Calculated properties

Ta2VSi6 (C222) was studied in DFT-r2SCAN, where its Ta-site V_zz equals -7.17 ×10²¹ V/m², its Ta quadrupolar asymmetry parameter η_Q equals 0.54, its magnitude of e²qQ/h at the Ta site equals 550 MHz, its highest zero-field quadrupole resonance frequency of the Ta nuclei equals 114 MHz, its V-site V_zz equals 2.33 ×10²¹ V/m² and its V quadrupolar asymmetry parameter η_Q equals 0.71. Within r2SCAN+rVV10, C16H13NO5 (P-1) is found to have a N-site V_zz of -2.25 ×10²¹ V/m², a N quadrupolar asymmetry parameter η_Q of 0.11, a magnitude of e²qQ/h at the N site of 1.11 MHz and a highest zero-field quadrupole resonance frequency of the N nuclei of 0.867 MHz. Within DFT-r2SCAN, Sr2IrGa6 (P-3m1) is found to have a Sr-site V_zz of 2.07 ×10²¹ V/m², a Sr quadrupolar asymmetry parameter η_Q of 0.00, a magnitude of e²qQ/h at the Sr site of 15.3 MHz, a highest zero-field quadrupole resonance frequency of the Sr nuclei of 2.55 MHz, a Ga-site V_zz of -9.04 ×10²¹ V/m² and a Ga quadrupolar asymmetry parameter η_Q of 0.10. Within r2SCAN+rVV10, Na2SbBr5 (C2) is found to have a Na-site V_zz of -0.087 ×10²¹ V/m², a Na quadrupolar asymmetry parameter η_Q of 0.91, a magnitude of e²qQ/h at the Na site of 0.220 MHz, a highest zero-field quadrupole resonance frequency of the Na nuclei of 0.124 MHz, a Sb-site V_zz of -2.11 ×10²¹ V/m² and a Sb quadrupolar asymmetry parameter η_Q of 0.08. VNi3Zn2 (P4/mmm) was studied in DFT-r2SCAN, where its V-site V_zz equals 0.98 ×10²¹ V/m², its V quadrupolar asymmetry parameter η_Q equals 0.00, its magnitude of e²qQ/h at the V site equals 1.23 MHz, its highest zero-field quadrupole resonance frequency of the V nuclei equals 0.264 MHz, its Zn-site V_zz equals -1.36 ×10²¹ V/m² and its Zn quadrupolar asymmetry parameter η_Q equals 0.00. V4Cr3Fe2 (P-3m1) was studied in DFT-r2SCAN, where its Fe-site V_zz equals 0.80 ×10²¹ V/m² and its Fe quadrupolar asymmetry parameter η_Q equals 0.00. Sc3Ru (Immm) was studied in DFT-r2SCAN, where its Ru-site V_zz equals 10.6 ×10²¹ V/m², its Ru quadrupolar asymmetry parameter η_Q equals 0.98, its magnitude of e²qQ/h at the Ru site equals 117 MHz and its highest zero-field quadrupole resonance frequency of the Ru nuclei equals 31.2 MHz. Sc5Te3 (P63/mcm) was studied in DFT-r2SCAN, where its Te-site V_zz equals 2.04 ×10²¹ V/m² and its Te quadrupolar asymmetry parameter η_Q equals 0.08.